Computed values

DD-RSH-CAM predicts that a V_O center in CaIn2O4 (calcium indium oxide) [Fd-3m] (remark: further charges may be stable) has a trap level E_t − E_v (2+/1+) of 3.20 eV, a trap depth E_c − E_t (2+/1+) of 1.74 eV, a trap level E_t − E_v (1+/0) of 3.76 eV and a trap depth E_c − E_t (1+/0) of 1.19 eV.
r2SCAN with HSE06 band edges predicts that an O_i center in theta-aluminum(III) oxide [C2/m] (remark: further charges may be stable) has a N_unpaired (q = 0) of 0.00, a N_unpaired (q = -1) of 1 and a N_unpaired (q = -2) of 0.00.
HSE06+D3(BJ) predicts that a sheet of SnZrS2Te2 [Pm] (2 monolayers) has a computed E_gap of 0.00 eV.
DFT-r2SCAN predicts that ordered Ta0.5Nb0.5PdB [Amm2] has a real permittivity ε′ at 633 nm of 8.0 and an imaginary relative permittivity (2nk) at 633 nm of 24.
DFT-r2SCAN predicts that CrTi6S12 [C2/m] has a main component V_zz of the EFG tensor at Cr of -1.37 ×10²¹ V/m², an asymmetry parameter of the electric field gradient at Cr of 0.28, a modulus of the chromium nuclear quadrupole coupling e²Qq/h of 4.97 MHz and a highest zero-field quadrupole resonance frequency of the Cr nuclei of 2.52 MHz.
DFT (LDA) gives LiO8 [C2/m] an E_f of -0.66 eV/atom.
r2SCAN+rVV10 predicts that AgPdLaMg(11-20) [R3m] (d_slab = 4.6 Å) has a D(E) averaged from about 0.2 eV below to about 0.2 eV above E_F of 0.456 states/eV per atom.
r2SCAN with HSE06 band edges gives substitutional Dy on the In site in ordered In0.75Ga0.25N [Cm, monoclinic] (2a site (0.24, 0, 0.91), in equilibrium with the host's decomposition products) a formation energy ΔE_f with the Fermi level at the center of the bandgap of 0.67 eV.